Task: estimate the r2SCAN+rVV10 result for the Bi₂Te₂Se/MgPSe₃ vdW heterojunction.
Answer: interlayer binding energy 12.39 meV/Å^2 and interfacial distance 3.706 Å